Calculated properties

* beta-Zr: PBEsol conventional cell volume (2 atoms) 43.64 Å³
* rhombohedral Ga4AlPSb4 in No. 160: PBEsol conventional cell volume (hexagonal axes) 808.2 Å³, number of formula units Z 3
* Ba2CaMgCd2P2As2 in Cm: r²SCAN conventional cell volume (20 atoms) 527.7 Å³
* KTaO3 in Pm-3m: rev-vdW-DF2 conventional cell volume (5 atoms) 63.45 Å³, volume per atom 12.69 Å³
* Mg3(PO4)2·8H2O in C2/c: r²SCAN+rVV10 conventional cell volume (148 atoms) 1218 Å³
* rhombohedral LuOF in No. 166: r²SCAN conventional cell volume (hexagonal axes) 224.8 Å³, number of formula units Z 6
* NiAs-type NiTe in No. 194: r²SCAN conventional cell volume (4 atoms) 73.09 Å³
* monoclinic Hg3AsI3 in No. 6: r²SCAN+rVV10 conventional cell volume 244.3 Å³, number of formula units Z 1
* rhombohedral YScO3 in No. 167: r²SCAN conventional cell volume (hexagonal axes) 373.4 Å³, number of atoms in the cell 30
* antiperovskite Mn3NiN in Pm-3m: r²SCAN conventional cell volume 58.40 Å³, number of formula units Z 1
* tetragonal LaCoGa2Bi in No. 123: r²SCAN conventional cell volume 113.3 Å³, number of atoms in the cell 5, volume per atom 22.65 Å³
* cubic ordered LiZnAs0.75P0.25 in No. 215: PET-OMAD-S (machine-learned potential) conventional cell volume 197.8 Å³, number of atoms in the cell 12
* monoclinic ZnTi2O2(AsO4)2 in No. 14: r²SCAN+rVV10 conventional cell volume 366.9 Å³, number of atoms in the cell 30
* monoclinic NaBiPb2O6 in No. 12: r²SCAN conventional cell volume 332.5 Å³, number of atoms in the cell 20
* Mg2Rh4AlSi in P4/mmm: PBEsol conventional cell volume 106.9 Å³, number of atoms in the cell 8
* Hg3Cd2SeTe4 in Cm: Stillinger-Weber (force field) conventional cell volume (20 atoms) 651.0 Å³
* triclinic Y4HfZr2O12 in No. 2: r²SCAN conventional cell volume 250.5 Å³, number of atoms in the cell 19, volume per atom 13.19 Å³
* NaLiZnTe2 in I-4m2: LDA conventional cell volume (10 atoms) 244.2 Å³
* Cd2ZnTe3 in Imm2: r²SCAN conventional cell volume 394.4 Å³, number of formula units Z 2, volume per atom 32.87 Å³
* tetragonal BaRh2Ge2 in No. 139: r²SCAN conventional cell volume (10 atoms) 214.0 Å³, volume per atom 21.40 Å³
* rhombohedral ZnFeC2O6 in No. 148: r²SCAN+rVV10 conventional cell volume (hexagonal axes, 30 atoms) 280.6 Å³
* Sn2MoSe2Te4 in P3m1: r²SCAN+rVV10 conventional cell volume 241.7 Å³, number of atoms in the cell 9
* trigonal Lu2O2Se in No. 164: HSE06 conventional cell volume (Z = 1) 81.70 Å³, volume per atom 16.34 Å³
* monoclinic Fe5SiO8 in No. 14: r²SCAN+U conventional cell volume 591.4 Å³, number of atoms in the cell 56, volume per atom 10.56 Å³